DFT results

Within r2SCAN meta-GGA, ZnIn6Sn2 [C2/m, #12] is found to have a density of 7.18 g/cm³.